Computed values

Within optB88-vdW, HfZrC₂ [R3̄m, #166] is found to have a cell volume (hexagonal axes) of 153.7 Å³ and a number of atoms in the cell of 12.
NaGaSe₂ [R3̄m, #166] was studied in DFT (r2SCAN) (remark: doubtful), where its conventional cell volume (hexagonal axes) equals 258.1 Å³ and its number of formula units Z equals 3.
Within DFT (PBEsol), CsTaCl3 [P63/mmc] (remark: doubtful: the cells may be in different spin or electronic states, so their differences needn't come from the stated change) is found to have a volume of the unit cell of 262.4 Å³ and a number of formula units Z of 2.
Within r2SCAN+U+rVV10, FeMoCl₆ [P3̄1c, #163] is found to have a cell volume V of 380.6 Å³, a number of formula units Z of 2 and a volume per atom of 23.79 Å³.
Within r2SCAN+rVV10, WCr2 [Fd-3m] is found to have a cell volume (24 atoms) of 304.8 Å³.
Within DFT (r2SCAN), KCuC₂ [P4/mmm, #123] is found to have a cell volume V (4 atoms) of 89.23 Å³ and a volume per atom of 22.31 Å³.
Within DFT (r2SCAN), SrZn(SeCN)₄ [I4̄c2, #120] is found to have a unit-cell volume of 1333 Å³ and a number of atoms in the cell of 56.
K₃Ge₂Nb₃O₁₃ [P6̄2m, #189] was studied in DFT (r2SCAN), where its unit cell volume (Z = 2) equals 578.3 Å³.
Within EAM (force field), Cu₂Co₃Ni₃ [P4mm, #99] is found to have a volume of the conventional unit cell (Z = 1) of 89.62 Å³ and a volume per atom of 11.20 Å³.
PtTlSe [C2/m, #12] was studied in PET-OMat-S (machine-learned potential), where its unit cell volume equals 327.1 Å³, its number of formula units Z equals 4 and its volume per atom equals 27.26 Å³.
PbSnCl₄ [R3̄m, #166] was studied in rev-vdW-DF2, where its volume of the unit cell (hexagonal axes) equals 540.5 Å³ and its number of formula units Z equals 3.
Mo2MnB2 [P4/mbm] was studied in DFT (r2SCAN), where its unit cell volume (Z = 2) equals 106.7 Å³.